- ZrTi2N3 (C2/m, monoclinic): DFT (PBEsol) unit-cell volume 245.0 Å³, number of atoms in the cell 24